Calculated properties

Y2SiSe (P4/mmm) by LDA => volume of the conventional unit cell 91.65 Å³, number of formula units Z 1
SnGeO2 (P4/nmm) by rev-vdW-DF2 => volume of the conventional unit cell 129.1 Å³, number of formula units Z 2
cubic Na2O (#227) by r2SCAN+D3(BJ)-ATM => volume of the conventional unit cell 971.9 Å³, number of formula units Z 8
tetragonal Hg6STe5 (#115) by PET-MAD-S 1.6 (machine-learned potential) => volume of the conventional unit cell (12 atoms) 406.1 Å³
monoclinic Y2MnBBi (#8) by r2SCAN+rVV10 => volume of the conventional unit cell 870.0 Å³, number of formula units Z 8
Gd2PtAl4Ge2 (I4/mmm) by r2SCAN => volume of the conventional unit cell (Z = 2) 350.6 Å³
RbSrMg2Sn2 (P4/nmm) by r2SCAN+rVV10 => volume of the conventional unit cell 386.3 Å³, number of atoms in the cell 12
LiGa(CN2)2 (C222) by rev-vdW-DF2 => volume of the conventional unit cell (Z = 2) 206.6 Å³, volume per atom 12.91 Å³